Simulation summary

- Mo2S3Se [Pm, No. 6]: PET-OMat-S+D3(BJ) (machine-learned potential) conventional cell volume 108.0 Å³, number of formula units Z 1
- Cs3SrSiS4I [P21, No. 4]: DFT (r2SCAN) conventional cell volume 718.6 Å³, number of atoms in the cell 20
- LuSc3C2F4 [Cm, No. 8]: hybrid DFT (HSE06) conventional cell volume 268.4 Å³, number of formula units Z 2, volume per atom 13.42 Å³
- HfMoN2 [P-3m1, No. 164]: DFT (PBE) conventional cell volume (Z = 1) 44.13 Å³
- KLiTiF6 [P4/nmm, No. 129]: r2SCAN+U conventional cell volume 249.1 Å³, number of formula units Z 2, volume per atom 13.84 Å³
- MoZr2TiSi8 [Amm2, No. 38]: DFT (PBEsol) conventional cell volume 361.6 Å³, number of atoms in the cell 24
- SbInS3 [R3c]: DFT (r2SCAN) conventional cell volume (hexagonal axes, 30 atoms) 763.5 Å³
- MgNbNi2 [P4/mmm, No. 123]: DFT (r2SCAN) conventional cell volume (Z = 1) 55.40 Å³, volume per atom 13.85 Å³